Computed values

hybrid DFT (HSE06) predicts that HfPd2Al (I4/mmm) (remark: doubtful: it includes the strain energy of another functional's geometry) has an energy relative to the Fm-3m structure of 1.72 meV/atom.